Simulation summary

r²SCAN run on Pd₃NiTiZr₂As₄ (#6) (remark: metallic, and in good metals electrons carry most of the heat) finished: bulk/shear modulus ratio = 2.40, longitudinal sound velocity = 5.18 km/s, vt = 2.68 km/s, mean acoustic wave velocity = 3.00 km/s, Debye temperature TD = 346 K, glass limit of κ_lat = 0.88 W/(m·K)
r²SCAN run on Rh₂LaGeN (#63) (remark: metallic, and in good metals electrons carry most of the heat) finished: bulk/shear modulus ratio = 2.86, longitudinal sound velocity = 5.29 km/s, vt = 2.58 km/s, mean acoustic wave velocity = 2.90 km/s, Debye temperature TD = 341 K, glass limit of κ_lat = 0.91 W/(m·K)
r2SCAN+rVV10 run on AgBSe₂ (#2) finished: bulk/shear modulus ratio = 2.85, longitudinal sound velocity = 2.44 km/s, vt = 1.19 km/s, mean acoustic wave velocity = 1.34 km/s, Debye temperature TD = 140 K, glass limit of κ_lat = 0.33 W/(m·K)
r²SCAN run on TiNiSrS₃ (#11) finished: bulk/shear modulus ratio = 1.70, longitudinal sound velocity = 5.51 km/s, vt = 3.16 km/s, mean acoustic wave velocity = 3.52 km/s, Debye temperature TD = 393 K, glass limit of κ_lat = 0.93 W/(m·K)
r²SCAN run on FeMoGe (#216) finished: bulk/shear modulus ratio = 2.06, longitudinal sound velocity = 6.49 km/s, vt = 3.52 km/s, mean acoustic wave velocity = 3.93 km/s, Debye temperature TD = 480 K, glass limit of κ_lat = 1.3 W/(m·K)
r²SCAN run on Al₂Ir₂Mn₃Ti (#115) (remark: metallic, and in good metals electrons carry most of the heat) finished: bulk/shear modulus ratio = 2.90, longitudinal sound velocity = 4.85 km/s, vt = 2.36 km/s, mean acoustic wave velocity = 2.65 km/s, Debye temperature TD = 326 K, glass limit of κ_lat = 0.91 W/(m·K)
r²SCAN run on CrTaB (#62) (remark: metallic, and in good metals electrons carry most of the heat) finished: bulk/shear modulus ratio = 1.51, longitudinal sound velocity = 6.80 km/s, vt = 4.03 km/s, mean acoustic wave velocity = 4.47 km/s, Debye temperature TD = 592 K, glass limit of κ_lat = 1.6 W/(m·K)
r2SCAN+rVV10 run on C16H11CdIN2O (P-1) finished: bulk/shear modulus ratio = 1.97, longitudinal sound velocity = 2.77 km/s, vt = 1.52 km/s, mean acoustic wave velocity = 1.70 km/s, Debye temperature TD = 224 K, glass limit of κ_lat = 0.64 W/(m·K)
r²SCAN run on MgY₂ (#63) (remark: metallic, and in good metals electrons carry most of the heat) finished: bulk/shear modulus ratio = 2.09, longitudinal sound velocity = 4.28 km/s, vt = 2.32 km/s, mean acoustic wave velocity = 2.59 km/s, Debye temperature TD = 249 K, glass limit of κ_lat = 0.52 W/(m·K)
r2SCAN+U run on huntite-type GdFe₃B₄O₁₂ finished: bulk/shear modulus ratio = 3.07, longitudinal sound velocity = 7.49 km/s, vt = 3.57 km/s, mean acoustic wave velocity = 4.02 km/s, Debye temperature TD = 554 K, glass limit of κ_lat = 1.7 W/(m·K)
r²SCAN run on RhCo₂Cr (#119) (remark: metallic, and in good metals electrons carry most of the heat) finished: bulk/shear modulus ratio = 1.67, longitudinal sound velocity = 5.83 km/s, vt = 3.36 km/s, mean acoustic wave velocity = 3.73 km/s, Debye temperature TD = 482 K, glass limit of κ_lat = 1.3 W/(m·K)
r2SCAN+rVV10 run on C₂₄H₂₄CoN₆O₄ (#2) finished: bulk/shear modulus ratio = 2.36, longitudinal sound velocity = 4.45 km/s, vt = 2.32 km/s, mean acoustic wave velocity = 2.59 km/s, Debye temperature TD = 376 K, glass limit of κ_lat = 1.2 W/(m·K)
r2SCAN+U run on VNaSi₂O₆ pyroxene finished: bulk/shear modulus ratio = 1.67, longitudinal sound velocity = 8.02 km/s, vt = 4.63 km/s, mean acoustic wave velocity = 5.14 km/s, Debye temperature TD = 694 K, glass limit of κ_lat = 2.0 W/(m·K)
r²SCAN run on Ge₂TaNbS₄ (#187) (remark: metallic, and in good metals electrons carry most of the heat) finished: bulk/shear modulus ratio = 1.96, longitudinal sound velocity = 4.72 km/s, vt = 2.60 km/s, mean acoustic wave velocity = 2.90 km/s, Debye temperature TD = 320 K, glass limit of κ_lat = 0.76 W/(m·K)
r²SCAN run on AgSCN (#15) finished: bulk/shear modulus ratio = 2.91, longitudinal sound velocity = 2.97 km/s, vt = 1.44 km/s, mean acoustic wave velocity = 1.62 km/s, Debye temperature TD = 184 K, glass limit of κ_lat = 0.48 W/(m·K)
r2SCAN+U run on MnYGeO₅ (#2) finished: bulk/shear modulus ratio = 2.45, longitudinal sound velocity = 6.52 km/s, vt = 3.35 km/s, mean acoustic wave velocity = 3.75 km/s, Debye temperature TD = 490 K, glass limit of κ_lat = 1.4 W/(m·K)
r²SCAN run on Sn₃InMg₄ (#47) (remark: metallic, and in good metals electrons carry most of the heat) finished: bulk/shear modulus ratio = 3.78, longitudinal sound velocity = 3.65 km/s, vt = 1.61 km/s, mean acoustic wave velocity = 1.82 km/s, Debye temperature TD = 190 K, glass limit of κ_lat = 0.47 W/(m·K)
r²SCAN run on In₃Pd₃Mg (#166) (remark: metallic, and in good metals electrons carry most of the heat) finished: bulk/shear modulus ratio = 2.92, longitudinal sound velocity = 4.24 km/s, vt = 2.06 km/s, mean acoustic wave velocity = 2.31 km/s, Debye temperature TD = 258 K, glass limit of κ_lat = 0.65 W/(m·K)
r²SCAN run on Al₄ZrY (#216) (remark: metallic, and in good metals electrons carry most of the heat) finished: bulk/shear modulus ratio = 1.19, longitudinal sound velocity = 7.16 km/s, vt = 4.51 km/s, mean acoustic wave velocity = 4.97 km/s, Debye temperature TD = 556 K, glass limit of κ_lat = 1.3 W/(m·K)
r²SCAN run on Al₂Pt₄HfSc (#187) (remark: metallic, and in good metals electrons carry most of the heat) finished: bulk/shear modulus ratio = 2.89, longitudinal sound velocity = 4.50 km/s, vt = 2.19 km/s, mean acoustic wave velocity = 2.46 km/s, Debye temperature TD = 285 K, glass limit of κ_lat = 0.75 W/(m·K)
r2SCAN+rVV10 run on C₁₇H₁₂Cl₂N₂O₂Pb (#2) finished: bulk/shear modulus ratio = 3.27, longitudinal sound velocity = 2.92 km/s, vt = 1.36 km/s, mean acoustic wave velocity = 1.53 km/s, Debye temperature TD = 203 K, glass limit of κ_lat = 0.62 W/(m·K)
r²SCAN run on Ir₅La (#191) (remark: metallic, and in good metals electrons carry most of the heat) finished: bulk/shear modulus ratio = 2.80, longitudinal sound velocity = 4.55 km/s, vt = 2.24 km/s, mean acoustic wave velocity = 2.51 km/s, Debye temperature TD = 286 K, glass limit of κ_lat = 0.74 W/(m·K)
r²SCAN run on Pt₃FeY₂Si₄ (#115) (remark: metallic, and in good metals electrons carry most of the heat) finished: bulk/shear modulus ratio = 2.49, longitudinal sound velocity = 4.89 km/s, vt = 2.50 km/s, mean acoustic wave velocity = 2.80 km/s, Debye temperature TD = 326 K, glass limit of κ_lat = 0.84 W/(m·K)
r²SCAN run on Rh₂Ni₆Co (#12) (remark: metallic, and in good metals electrons carry most of the heat) finished: bulk/shear modulus ratio = 2.23, longitudinal sound velocity = 5.99 km/s, vt = 3.17 km/s, mean acoustic wave velocity = 3.55 km/s, Debye temperature TD = 469 K, glass limit of κ_lat = 1.4 W/(m·K)
r²SCAN run on Hf4SiN3 (P63/mmc) (remark: metallic, and in good metals electrons carry most of the heat) finished: bulk/shear modulus ratio = 1.85, longitudinal sound velocity = 5.59 km/s, vt = 3.13 km/s, mean acoustic wave velocity = 3.49 km/s, Debye temperature TD = 440 K, glass limit of κ_lat = 1.2 W/(m·K)
r2SCAN+U run on BaMnSe₂O₈ (#148) finished: bulk/shear modulus ratio = 1.85, longitudinal sound velocity = 4.36 km/s, vt = 2.44 km/s, mean acoustic wave velocity = 2.72 km/s, Debye temperature TD = 334 K, glass limit of κ_lat = 0.88 W/(m·K)
r2SCAN+rVV10 run on CaSr₂P₂ (#72) finished: bulk/shear modulus ratio = 1.97, longitudinal sound velocity = 4.78 km/s, vt = 2.63 km/s, mean acoustic wave velocity = 2.93 km/s, Debye temperature TD = 282 K, glass limit of κ_lat = 0.58 W/(m·K)
r²SCAN run on MnY₂SrN₄ (#63) (remark: metallic, and in good metals electrons carry most of the heat) finished: bulk/shear modulus ratio = 1.73, longitudinal sound velocity = 6.64 km/s, vt = 3.79 km/s, mean acoustic wave velocity = 4.21 km/s, Debye temperature TD = 511 K, glass limit of κ_lat = 1.3 W/(m·K)
r²SCAN run on YTaCo2Sb2 (Pmn21) finished: bulk/shear modulus ratio = 1.68, longitudinal sound velocity = 4.97 km/s, vt = 2.86 km/s, mean acoustic wave velocity = 3.18 km/s, Debye temperature TD = 355 K, glass limit of κ_lat = 0.84 W/(m·K)
r²SCAN run on CaMg3Ag2 (P6/mmm) (remark: metallic, and in good metals electrons carry most of the heat) finished: bulk/shear modulus ratio = 1.90, longitudinal sound velocity = 4.45 km/s, vt = 2.48 km/s, mean acoustic wave velocity = 2.76 km/s, Debye temperature TD = 289 K, glass limit of κ_lat = 0.65 W/(m·K)
r²SCAN run on Ta3S5 (P1) (remark: metallic, and in good metals electrons carry most of the heat) finished: bulk/shear modulus ratio = 1.44, longitudinal sound velocity = 4.84 km/s, vt = 2.91 km/s, mean acoustic wave velocity = 3.22 km/s, Debye temperature TD = 364 K, glass limit of κ_lat = 0.86 W/(m·K)
r²SCAN run on Sn₂Ga₄In₃ (#2) (remark: metallic, and in good metals electrons carry most of the heat) finished: bulk/shear modulus ratio = 6.28, longitudinal sound velocity = 2.91 km/s, vt = 1.05 km/s, mean acoustic wave velocity = 1.20 km/s, Debye temperature TD = 123 K, glass limit of κ_lat = 0.34 W/(m·K)